## InSiPS (R3m)
TASK results
computed Eg,dir^TASK − Eg,fund^TASK: 1.16 eV